Task: estimate the r2SCAN+rVV10 result for the 121Sb Mössbauer spectrum of Ba8SbAs3Br4 (R-3m).
Answer: Sb Mössbauer isomer shift with respect to InSb 1.17 mm/s, quadrupole coupling eQV_zz at the Sb site -2.28 mm/s, electric field gradient V_zz at Sb 5.20 ×10²¹ V/m² and EFG asymmetry parameter η at the Sb site 0.00

Q: What does r2SCAN+rVV10 give for the 121Sb Mössbauer spectrum of La4Sb2Te (I-42d)?
A: The Sb Mössbauer isomer shift with respect to InSb is 1.36 mm/s, the quadrupole coupling eQV_zz at the Sb site is -2.43 mm/s, the electric field gradient V_zz at Sb is 5.54 ×10²¹ V/m² and the EFG asymmetry parameter η at the Sb site is 0.33.

Q: What does r2SCAN+rVV10 give for the 121Sb Mössbauer effect in Rb5SbS4Br2 (Amm2, #38)?
A: The Sb Mössbauer isomer shift with respect to InSb is 2.95 mm/s, the quadrupole coupling eQV_zz at the Sb site is -0.75 mm/s, the electric field gradient V_zz at Sb is 1.72 ×10²¹ V/m² and the EFG asymmetry parameter η at the Sb site is 0.46.

Q: What does r2SCAN+rVV10 give for the 121Sb Mössbauer effect in antimony sulfide bromide (Pnma, #62)?
A: The Sb Mössbauer isomer shift with respect to InSb is -6.85 mm/s, the quadrupole coupling eQV_zz at the Sb site is 9.76 mm/s, the electric field gradient V_zz at Sb is -22.3 ×10²¹ V/m² and the EFG asymmetry parameter η at the Sb site is 0.16.

Q: What does r2SCAN+rVV10 give for the 121Sb Mössbauer spectrum of Rb2AuSbS4 (Pbcm)?
A: The Sb Mössbauer isomer shift with respect to InSb is 2.46 mm/s, the quadrupole coupling eQV_zz at the Sb site is 3.48 mm/s, the electric field gradient V_zz at Sb is -7.93 ×10²¹ V/m² and the EFG asymmetry parameter η at the Sb site is 0.44.

Task: estimate the r2SCAN result for the 121Sb Mössbauer spectrum of Np2Sb (P63/mmc).
Answer: Sb Mössbauer isomer shift with respect to InSb 0.05 mm/s, quadrupole coupling eQV_zz at the Sb site 8.66 mm/s, electric field gradient V_zz at Sb -19.7 ×10²¹ V/m² and EFG asymmetry parameter η at the Sb site 0.00

Q: What does r2SCAN give for the 121Sb Mössbauer effect in AgCuSb (I4/mmm, #139)?
A: The Sb Mössbauer isomer shift with respect to InSb is -0.93 mm/s, the quadrupole coupling eQV_zz at the Sb site is 1.72 mm/s, the electric field gradient V_zz at Sb is -3.91 ×10²¹ V/m² and the EFG asymmetry parameter η at the Sb site is 0.00.

Task: estimate the r2SCAN+rVV10 result for the 121Sb Mössbauer effect in Al2Y5Sb2 (Cmce, #64).
Answer: Sb Mössbauer isomer shift with respect to InSb 1.50 mm/s, quadrupole coupling eQV_zz at the Sb site -0.72 mm/s, electric field gradient V_zz at Sb 1.65 ×10²¹ V/m² and EFG asymmetry parameter η at the Sb site 0.29

Q: What does r2SCAN give for the 121Sb Mössbauer effect in NiSbF5 (P-1, #2)?
A: The Sb Mössbauer isomer shift with respect to InSb is -7.27 mm/s, the quadrupole coupling eQV_zz at the Sb site is 11.15 mm/s, the electric field gradient V_zz at Sb is -25.4 ×10²¹ V/m² and the EFG asymmetry parameter η at the Sb site is 0.64.

Task: estimate the r2SCAN result for the 121Sb Mössbauer effect in NiAs-type titanium monoantimonide (P6_3/mmc, #194).
Answer: Sb Mössbauer isomer shift with respect to InSb 1.33 mm/s, quadrupole coupling eQV_zz at the Sb site -1.53 mm/s, electric field gradient V_zz at Sb 3.49 ×10²¹ V/m² and EFG asymmetry parameter η at the Sb site 0.01

Task: estimate the r2SCAN+rVV10 result for the 121Sb Mössbauer effect in CuK2Rb3Sb2 (R-3m, #166).
Answer: Sb Mössbauer isomer shift with respect to InSb 1.26 mm/s, quadrupole coupling eQV_zz at the Sb site -0.54 mm/s, electric field gradient V_zz at Sb 1.24 ×10²¹ V/m² and EFG asymmetry parameter η at the Sb site 0.00

Q: What does r2SCAN+rVV10 give for the 121Sb Mössbauer spectrum of HgCrSbCl6 (P312)?
A: The Sb Mössbauer isomer shift with respect to InSb is -10.70 mm/s, the quadrupole coupling eQV_zz at the Sb site is -1.06 mm/s, the electric field gradient V_zz at Sb is 2.41 ×10²¹ V/m² and the EFG asymmetry parameter η at the Sb site is 0.07.